First-principles data

InAl$_3$P$_2$SbAs in #38, at 3 gigapascals / SG4 / lowest zone-center optical phonon frequency (negative if imaginary) -31.39 cm-1
Lu4S in R-3m, on the lattice of Sc4S / MACE-MPA-0 (machine-learned potential) / lowest zone-center optical phonon frequency (negative if imaginary) 38.40 cm-1
MgAuAgIn in #216 / MACE-MPA-0 (machine-learned potential) / lowest zone-center optical phonon frequency (negative if imaginary) 67.93 cm-1
ScTiO in #129 / SevenNet-0 (machine-learned potential) / lowest zone-center optical phonon frequency (negative if imaginary) 16.55 cm-1
Ti$_4$W in #87 / EAM (force field) / lowest zone-center optical phonon frequency (negative if imaginary) 137.6 cm-1
Mg$_3$N$_2$ in #167 / GGA-PBEsol / lowest zone-center optical phonon frequency (negative if imaginary) 220.4 cm-1 / isotropic average of the lattice thermal conductivity tensor at room temperature 14.79 W m-1 K-1 / phonon thermal conductivity perpendicular to the c-axis at room temperature 14.36 W m-1 K-1 / κ$_L$ along the c axis at room temperature 15.66 W m-1 K-1 / directionally averaged lattice thermal conductivity at room temperature without isotope scattering 15.44 W m-1 K-1
B$_3$N$_2$P in #44, (100)-plane biaxial strain: +1.2% / r²SCAN / lowest zone-center optical phonon frequency (negative if imaginary) 386.4 cm-1
Y$_2$ZrP$_3$ in #139, (001)-plane biaxial strain: -1% / r²SCAN / lowest zone-center optical phonon frequency (negative if imaginary) 106.6 cm-1
Ti$_2$WB$_2$ in #127 / PET-MAD-S 1.6 (machine-learned potential) / lowest zone-center optical phonon frequency (negative if imaginary) 141.2 cm-1
Bi2S2Te in C2/m, +1.5% uniaxial strain along [100] / PET-OMat-S+D3(BJ) (machine-learned potential) / lowest zone-center optical phonon frequency (negative if imaginary) 45.19 cm-1
Hf$_2$SSe$_2$Te in #156 / r2SCAN+rVV10 / lowest zone-center optical phonon frequency (negative if imaginary) 20.67 cm-1
YHf$_2$N$_3$ in #164 / HSE / lowest zone-center optical phonon frequency (negative if imaginary) 104.4 cm-1